Crystal  Symmetry  Theory  Net moment per formula unit [μB]
Ta6OsSi2 (tantalum osmium silicide)  C2/c  GGA-PBE  0.00
HfTaMn2  P4/mmm  MGGAC  0.45
Li5Co3O8 (lithium cobalt oxide)  C2/m  r²SCAN+U  0.00
NaMnAlAs2 (sodium manganese aluminum arsenide)  I-4m2  r²SCAN  0.00